formula & symmetry & method & work of adhesion to Ag(001) by r2SCAN+rVV10 [J/m²] & energy of the interface with Ag(001) by r2SCAN+rVV10 [J/m²] & wetting ratio with Ag(001) by r2SCAN+rVV10 \\
\hline
SrBiS$_2$F & P4/nmm, #129 & r²SCAN+rVV10 & 0.87 & 0.68 & 0.34 \\